Ga2TeS4 [I4/m, No. 87] by r2SCAN+rVV10 => distance to the next valence band 1.10 eV
CaNiSn [C2/m, No. 12] by DFT-r2SCAN => width of hyperbolic range 0.00 eV, mean interband ε2 from 800 to 2500 nm 29
AlSbO4 [I41md, No. 109], (100) surface plane, outermost layer O, subsurface AlSbO2 by DFT-r2SCAN => surface energy 1.43 J/m²
Na2Mn2Si2O7 [P21/c] by r2SCAN+U => mean electron mass 0.47 electron masses
LuYO3 [C2] by DFT-r2SCAN => gap slope with pressure 19.4 meV/GPa, calculated gap slope with log volume -3.04 eV, calculated least direct gap slope with log volume -3.04 eV, hydrostatic bulk modulus 157 GPa
RbCuGe2 [P42/mmc, No. 131] by MACE-MPA-0 (machine-learned potential) => energy of formation 0.53 eV per atom
Ag5In2Ga4 [C2/m, No. 12] by DFT-r2SCAN => plasma frequency 5.94 eV, rms Fermi velocity 9.02 ×10⁵ m/s, resistivity times mean free path 13.4 ×10⁻¹⁶ Ω m², lowest plasma frequency 5.58 eV, highest plasma frequency 6.20 eV, resistivity times mean free path along best axis 13.0 ×10⁻¹⁶ Ω m²
Hf3TiO8 [P-43m, No. 215] by DD-r2SCANH => calculated smallest direct gap 5.855 eV
MoO(PO4) [P4/n, No. 85], at 600 K by r2SCAN+U+rVV10 => frequency below which heat is carried in 100 nm grains (50%) 92 cm-1, frequency below which heat is carried in 100 nm grains (90%) 388 cm-1
NbIrCo [P63/mmc], at 8 GPa by DFT-r2SCAN => change in volume -2.628 %
Fe2(TeO3)3 [Pnma, No. 62] by r2SCAN+U => energy above hull 1 meV/atom, density 5.70 g/cm³, formation energy with spin-orbit coupling -1.339 eV/atom
1:2 ordered perovskite Ba3ZnTa2O9, electron carriers by HSE06 + spin-orbit coupling => Seebeck coefficient at 600 K (doping 1e+18 per cm³) -615 μV/K, Seebeck coefficient at 600 K (doping 1e+19 per cm³) -419 μV/K, Seebeck coefficient at 600 K (doping 1e+20 per cm³) -241 μV/K, Seebeck coefficient at 600 K (doping 1e+21 per cm³) -126 μV/K